PBEsol run on tetragonal LaPtGe3 (space group I4mm, tetragonal) finished: cell volume (Z = 2) = 198.6 Å³
r2SCAN+rVV10 run on triclinic C9H19B10N (space group P-1, triclinic) finished: cell volume = 670.0 Å³, number of atoms in the cell = 78